SrTi8S16 (P-3m1) by r2SCAN+rVV10 -> permittivity at 633 nm (ε1) 7.1, permittivity at 633 nm (ε2) 9.9
In2WO4 (P-3m1), XPS O 1s signal by r2SCAN+U -> binding energy from the valence band top 529.66 eV
NbP2Se8 (P-4n2) by r2SCAN+rVV10 -> electron density of states mass 3.6 m_e, effective density of conduction states at 300 K 1.7e+20 per cm³, distance to the next conduction band 0.02 eV, hole mass 3.3 m_e, hole density of states mass 5.3 m_e, effective density of valence states at 300 K 3.1e+20 per cm³
anticotunnite Mg2Si by r²SCAN -> thermal pressure at 300 K (a) 3.3 MPa/K, thermal pressure at 300 K (b) 3.1 MPa/K, thermal pressure at 300 K (c) 3.1 MPa/K
FeIr3 (Pm-3m) by r²SCAN -> field gradient Vzz (Fe) 0.75 ×10²¹ V/m², field gradient's asymmetry (Fe) 0.00
BaLaAl4 (F-43m) by r²SCAN (remark: metallic, and in good metals electrons carry most of the heat) -> bulk over shear modulus 1.41, longitudinal sound speed 4.94 km/s, transverse sound speed 2.98 km/s, mean sound speed 3.30 km/s, Debye temperature 342 K, minimum lattice thermal conductivity 0.74 W/(m K)
YSiTe3 (P-31m), nanosheet, 3L by HSE06+D3 -> surface electron affinity 4.59 eV
FeB-type LaSi (Pnma) by PBE+D3 -> magnetic moment 0.00 μB per atom
Ba2SrGa2As4 (C2/m) by r2SCAN + spin-orbit coupling (remark: The undoped crystal's own electrons and holes change the coefficient by 10 μV/K or more up to 10¹⁹ per cm³ at 300 K, up to 10²⁰ at 600 K and up to 10²⁰ at 900 K, and the second set's often at heavier doping and lower temperature too. Those values, of which some even have their sign reversed, hang on the gap, and on giving electrons and holes the same relaxation time. r2SCAN usually makes a gap too narrow. HSE06 gives these bands a gap of 0.44 eV) -> undoped conductivity over relaxation time (third, 300 K) 0.040 ×10¹⁸ per Ω m s, undoped conductivity over relaxation time (third, 600 K) 0.51 ×10¹⁸ per Ω m s, undoped conductivity over relaxation time (third, 900 K) 1.3 ×10¹⁸ per Ω m s
amorphous HfO2, interstitial C, mean over sites by r²SCAN (remark: the same calculation in HSE06 failed its lab check; a learned potential made the glass) -> transition level above valence band (+4/+3) 2.89 eV, transition level above valence band (+3/+2) 1.20 eV, transition level above valence band (+2/+1) 2.91 eV, transition level above valence band (+1/0) 2.89 eV, transition level above valence band (0/-1) 2.86 eV, transition level above valence band (-1/-2) 2.71 eV
Fe3Ge (Pm-3m), In substituting for Ge, 1 in 8 by GGA-PBEsol -> lattice constant a 3.605 Å, mean distance from the doped site to its 12 nearest neighbours 2.604 Å, change in volume per atom 1.879 %
In0.378Al0.622As (F-43m), random alloy by r2SCAN+rVV10 -> formation energy -0.50 eV per atom
C6H15AgF6N3P (P-1) by r2SCAN+rVV10 -> mean Bader basin volume (Ag) 20.8 Å³, mean Bader basin volume (C) 7.1 Å³, mean Bader basin volume (P) 2.2 Å³, mean Bader basin volume (N) 12.9 Å³, mean Bader basin volume (H) 5.1 Å³, mean Bader basin volume (F) 14.5 Å³
Si6CSn2Ge3 (C2), (001) plane strained biaxially by +1.6% by r²SCAN -> lattice constant a 12.34 Å, lattice constant b 5.585 Å, lattice constant c 7.757 Å, density 4.164 g/cm³, mean distance to the nearest neighbour 2.241 Å, shortest distance from Ge to its first shell of neighbours 2.366 Å
Nb2SbO6F (Imma) by r2SCAN+rVV10 -> magnetic moment 0.00 μB per atom
Hf2ZrIr3 (Cmmm) by r²SCAN -> interband ε2 (3 eV) 13, interband ε2 (5 eV) 14
Pb4SeTe3 (Pm) by r²SCAN -> lattice constant a 7.744 Å, lattice constant b 4.471 Å, lattice constant c 8.042 Å
Ba2ZnAs2(010) (Ibam)/Sc2Te3(001) (Fddd) by r2SCAN+rVV10 -> work of separation 0.622 J/m², shortest distance across 2.68 Å, interface dipole -1.87 eV
ZrZnSnAl (Pmmm) by GGA-PBEsol -> density of states within about 0.2 eV of the Fermi level 0.456 states/eV per atom, mean Fermi velocity 5.957 10⁵ m/s, shear modulus (Hill average) 46.64 GPa, Young's modulus (Hill average) 121.0 GPa, Poisson's ratio (Hill average) 0.296, longitudinal speed of sound in a polycrystal 4.847 km/s
Zn2MoO4(SeO3) (P21) by r2SCAN shifted to the HSE06 gap -> refractive index at long wavelengths 1.93, electronic permittivity 3.74, refractive index at 589 nm 1.98, birefringence at long wavelengths 0.016, birefringence at 589 nm 0.018, Abbe number 31
Au3In (P6_3/mmc) by HSE -> theoretical band gap 0.00 eV
ZnO2 (Pa-3), +1% biaxial strain in the (110) plane, other dimensions held by r2SCAN+D4 -> lowest optical phonon at the zone centre (negative if imaginary) 130.6 cm⁻¹, mean electronic relative permittivity 3.797, long-wavelength refractive index (mean over directions) 1.949
Rb5AgO2Te (P4/mmm), on the lattice of Cs5AgO2Te by r²SCAN -> elastic constant C33 25.22 GPa, elastic constant C44 6.08 GPa, Poisson's ratio (Hill average) 0.224, longitudinal speed of sound in a polycrystal 2.467 km/s, transverse speed of sound in a polycrystal 1.472 km/s, elastic Debye temperature 142.4 K
Sr3Cu2Sn7 (Cmmm) by r²SCAN -> reflectance (450 nm) 54 %, reflectance (550 nm) 59 %, reflectance (633 nm) 63 %, reflectance (650 nm) 64 %
GdOF (P4/nmm) by r²SCAN -> mean Bader basin volume (Gd) 14.4 Å³, mean Bader basin volume (O) 13.8 Å³, mean Bader basin volume (F) 13.9 Å³
TaCr2 (Fd-3m), (100) facet, treated as non-magnetic by LDA -> surface energy 3.75 J/m²
EuOBr (P4/nmm) by r2SCAN+rVV10 -> permittivity at 633 nm (ε1) 4.0, permittivity at 633 nm (ε2) 0.80
Cd2TeS (P-4m2) by r2SCAN+rVV10 (remark: without LO-TO splitting) -> highest zone-center phonon 239 cm⁻¹
La2ZrRh4Ge3 (P-4m2) by r²SCAN (remark: metallic, and in good metals electrons carry most of the heat) -> bulk over shear modulus 3.12, longitudinal sound speed 4.74 km/s, transverse sound speed 2.25 km/s, mean sound speed 2.53 km/s, Debye temperature 281 K, minimum lattice thermal conductivity 0.72 W/(m K)
Rb4TeSe (P4/mmm) by r2SCAN+rVV10 shifted to the HSE06 gap -> refractive index at long wavelengths 1.85, electronic permittivity 3.41, refractive index at 589 nm 1.96, birefringence at long wavelengths 0.005, birefringence at 589 nm 0.007, onset of direct absorption at 1 per μm 2.96 eV
La2MgGa (Cmcm) by r²SCAN -> reflectance (450 nm) 62 %, reflectance (550 nm) 63 %, reflectance (633 nm) 61 %, reflectance (650 nm) 60 %
Pd2PtAl3 (P4/mmm) by r²SCAN -> resistivity times mean free path along worst axis 11.3 ×10⁻¹⁶ Ω m²